Computed values

triclinic Cl4FTc (#2)
functional: r2SCAN+rVV10
density of states at the Fermi energy: 0.33 per eV per atom

ScFe3Ge2 (P63/mmc)
functional: DFT (r2SCAN)
density of states at the Fermi energy: 0.60 per eV per atom

tetragonal Pd6PtTa (#139)
functional: DFT (r2SCAN)
density of states at the Fermi energy: 0.39 per eV per atom

hexagonal GaInZn2Zr2 (#187)
functional: DFT (r2SCAN)
density of states at the Fermi energy: 0.36 per eV per atom

monoclinic Br6CoCu4F (#8)
functional: r2SCAN+U
density of states at the Fermi energy: 0.70 per eV per atom

monoclinic Mn3Se2Te2 (#12)
functional: DFT (r2SCAN)
density of states at the Fermi energy: 0.43 per eV per atom

tetragonal MgSc2Zn2 (#127)
functional: DFT (r2SCAN)
density of states at the Fermi energy: 0.59 per eV per atom

Sc3ZrPt2 (Pmc21)
functional: DFT (r2SCAN)
density of states at the Fermi energy: 0.86 per eV per atom